Computed values

Compound & Symmetry & Method & n (E ∥ b) & n for E ∥ (θ = 35° from z, φ = 180° from x) & n for E ∥ (θ = 55° from z, φ = 0° from x) \\
\hline
Y$_4$Al$_4$O$_{11}$ & Pm, #6 & r2SCAN & 2.090 & 2.153 & 2.222 \\